Simulation summary

Formula & Symmetry & Method & Result \\
\hline
Cs2BO2(OH) & Pnma & r2SCAN meta-GGA & average Cs Bader charge 0.86 e; average H Bader charge 0.61 e; average B Bader charge 2.38 e; average O Bader charge -1.57 e \\
La$_{2}$GeAs & No. 63 & r2SCAN+rVV10 & average La Bader charge 1.49 e; average Ge Bader charge -1.22 e; average As Bader charge -1.76 e \\